## MgCd3S2Te2 (Amm2)
PET-MAD-S 1.6 (machine-learned potential) results
unit cell volume: 471.0 Å³
number of formula units Z: 2

## WMoSSe3 (P3m1)
rev-vdW-DF2 results
volume of the unit cell: 120.7 Å³
number of formula units Z: 1

## NaS (R3m)
PET-MAD-S 1.6+D3(BJ) (machine-learned potential) results
unit cell volume (hexagonal axes): 259.8 Å³
number of atoms in the cell: 12

## Fe3Sn2F13 (P-1)
PBE results
unit-cell volume (18 atoms): 292.3 Å³

## Tm2NiSn6 (Cmmm)
r2SCAN results
volume of the conventional unit cell (Z = 2): 424.4 Å³

## Ti3Pt (Pm-3n)
SCAN+rVV10 results
cell volume: 124.1 Å³
number of formula units Z: 2
volume per atom: 15.52 Å³

## Hf3Nb2B6 (Cmmm)
r2SCAN results
unit-cell volume: 253.2 Å³
number of formula units Z: 2

## CoNi2Ag3Al6 (Pm)
r2SCAN results
cell volume V: 165.9 Å³
number of atoms in the cell: 12

## BaCaHf2O6 (I-42m)
r2SCAN results
unit-cell volume: 272.5 Å³
number of formula units Z: 2

## Ba3P2H2 (P3m1)
r2SCAN+rVV10 results
unit-cell volume: 193.1 Å³
number of atoms in the cell: 7

## AgCuAl (Imm2)
PBEsol results
cell volume: 84.77 Å³
number of formula units Z: 2

## MnAl2Pd9 (P-3m1)
PBEsol results
unit cell volume: 171.2 Å³
number of atoms in the cell: 12